Computed values

La3PtCu2In3 (#189)
functional: r2SCAN
unscreened plasma energy of free electrons: 2.89 eV
least unscreened plasma energy over polarisations: 2.61 eV
lowest plasmon: 11.98 eV
sunlight absorbed by an opaque piece: 44 %
daylight through a 10 nm film: 21 %
width of hyperbolic range: 0.00 eV